1. FeCo3Ni2Zn2N2 [Fmmm]: r2SCAN meta-GGA conventional cell volume (Z = 4) 421.3 Å³
2. Cd2HgTe3 [Cmc21]: Stillinger-Weber (force field) conventional cell volume (24 atoms) 813.3 Å³
3. Ta3TiC4 [Pm-3m]: DFT (PBE) conventional cell volume 87.96 Å³, number of atoms in the cell 8, volume per atom 11.00 Å³
4. Be3ZnSTe2Se [Cm]: MACE-MPA-0+D3(BJ) (machine-learned potential) conventional cell volume 321.2 Å³, number of atoms in the cell 16
5. Ta2CrFeRu2 [C2/m]: DFT (PBEsol) conventional cell volume (12 atoms) 168.6 Å³, volume per atom 14.05 Å³
6. YGa2N3 [P3m1]: DFT (PBE) conventional cell volume (12 atoms) 167.0 Å³, volume per atom 13.92 Å³
7. Pt4CuAg3 [P2/m]: r2SCAN+rVV10 conventional cell volume 121.7 Å³, number of atoms in the cell 8
8. SnSi4C2Ge3 [R3m]: rev-vdW-DF2 conventional cell volume (hexagonal axes) 517.9 Å³, number of atoms in the cell 30
9. tantalum monosulfide [Cm]: HSE06 hybrid DFT conventional cell volume (Z = 4) 129.2 Å³
10. LiMnRhO4 [Imma]: DFT (PBEsol) conventional cell volume 284.0 Å³, number of atoms in the cell 28
11. Cd3Ga2Ti3O12 [P1]: r2SCANh conventional cell volume 212.6 Å³, number of atoms in the cell 20
12. SiSnO4 [P21/c]: r2SCAN meta-GGA conventional cell volume 117.4 Å³, number of atoms in the cell 12
13. rutile tin dioxide [P42/mnm]: DFT (PBEsol) conventional cell volume 72.69 Å³, number of atoms in the cell 6, volume per atom 12.12 Å³
14. CrB-type YCo [Cmcm]: DFT (PBEsol) conventional cell volume (Z = 4) 153.9 Å³, volume per atom 19.24 Å³
15. Ca5Bi2O2 [P4/mmm]: SevenNet-0 (machine-learned potential) conventional cell volume (Z = 1) 223.5 Å³
16. cobalt(II) sulfide [P63/mmc]: MACE-MPA-0 (machine-learned potential) conventional cell volume (12 atoms) 175.0 Å³
17. TaW2MoAs4 [Amm2]: OFR2 conventional cell volume (Z = 2) 261.4 Å³, volume per atom 16.34 Å³
18. Ir3Ru [Pm-3m]: DFT (PBEsol) conventional cell volume 55.41 Å³, number of formula units Z 1
19. Ta2Rh3 [I4/mmm]: PET-OMat-S (machine-learned potential) conventional cell volume (Z = 2) 159.7 Å³, volume per atom 15.97 Å³
20. perovskite Ti3AlC: WC conventional cell volume 71.21 Å³, number of formula units Z 1, volume per atom 14.24 Å³
21. InGaP2 [Pmn21]: PBE+D3(BJ) conventional cell volume 181.8 Å³, number of atoms in the cell 8
22. Sc6RhTe2 [P-62m]: r2SCAN+rVV10 conventional cell volume (9 atoms) 196.2 Å³, volume per atom 21.80 Å³
23. Li2NiO2 [P-3m1]: PBEsol+U conventional cell volume (5 atoms) 41.95 Å³
24. PtPd5GeSi2 [Amm2]: DFT (PBEsol) conventional cell volume 257.9 Å³, number of atoms in the cell 18
25. K3CdB5O10 [P21/c]: r2SCAN meta-GGA conventional cell volume (76 atoms) 1043 Å³
26. TaVW2 [Pmmm]: SevenNet-0 (machine-learned potential) conventional cell volume (Z = 1) 64.06 Å³
27. zinc chromite [I41/amd]: MACE-MPA-0 (machine-learned potential) (remark: doubtful) conventional cell volume 303.7 Å³, number of atoms in the cell 28, volume per atom 10.85 Å³
28. La3Rh2In3 [P-62m]: r2SCAN meta-GGA conventional cell volume 205.4 Å³, number of formula units Z 1
29. La2O2(O2) [Immm]: r2SCAN meta-GGA conventional cell volume (12 atoms) 198.2 Å³
30. Ba2ScFeO6 [Fm-3m]: DFT (PBEsol) (remark: not the ground state) conventional cell volume (40 atoms) 499.2 Å³
31. cubic perovskite CsCdF3 [Pm-3m]: PET-MAD-S 1.6 (machine-learned potential) conventional cell volume (5 atoms) 89.47 Å³, volume per atom 17.89 Å³
32. tetragonal tungsten trioxide [P4/nmm]: r2SCAN meta-GGA conventional cell volume 112.1 Å³, number of atoms in the cell 8, volume per atom 14.01 Å³